DFT results

LaNiAl4Ge2 (R-3m, #166); PET-OMat-S (machine-learned potential); ΔHf: -0.49 eV/atom